compound & system & functional & remark & SD of vertical charge transition level from E$_{VBM}$ across defect sites (q: -1 → 0) [eV] & SD of vertical charge transition level from E$_{VBM}$ across defect sites (q: -1 → -2) [eV] & SD of vertical charge transition level from E$_{VBM}$ across defect sites (q: -2 → -1) [eV] \\
\hline
melt-quenched amorphous Hf$_{2}$Si$_{2}$N$_{2}$O$_{5}$ & germanium-on-silicon substitution ($\mathrm{Ge_{Si}}$) & hybrid DFT (HSE06) & this method missed its lab check in oxides; a learned potential made the glass & 1.15 & 0.46 & 0.42 \\